Simulation summary

## Hf2N2S in Immm
DFT-HSE06 results
cell volume (Z = 2): 166.1 Å³

## YB3O6 in Ibam, no. 72
PET-OMat-S (machine-learned potential) results
cell volume: 401.2 Å³
number of formula units Z: 4

## BaInSnH in P3m1, no. 156
DFT-HSE06 results
cell volume: 107.0 Å³
number of formula units Z: 1
volume per atom: 26.76 Å³

## CaB2C6 in Fmm2
DFT-r2SCAN results
cell volume (Z = 4): 411.5 Å³
volume per atom: 11.43 Å³

## TlVHBr2 in C2
r2SCAN+U+rVV10 results
cell volume (Z = 4): 491.2 Å³

## Li3Mn3O4F4 in C2/m, no. 12
PBE+U results
cell volume: 308.6 Å³
number of formula units Z: 2

## AgGaSe2 in Pmn21, no. 31
GAM results
cell volume: 225.5 Å³
number of atoms in the cell: 8

## CuBSTe in I212121, no. 24
DFT-r2SCAN results
cell volume (16 atoms): 281.8 Å³

## TiTe3 in P21/m, no. 11
r2SCAN+rVV10 results
cell volume (8 atoms): 218.0 Å³
volume per atom: 27.25 Å³

## TlC2O2 in C2/m, no. 12
r2SCAN+rVV10 results
cell volume: 298.8 Å³
number of formula units Z: 4
volume per atom: 14.94 Å³

## CuInSi4P4 in P1
DFT-r2SCAN results
cell volume: 196.2 Å³
number of atoms in the cell: 10

## Cs2Al2Se3S in Pm, no. 6
DFT (LDA) results
cell volume: 271.0 Å³
number of atoms in the cell: 8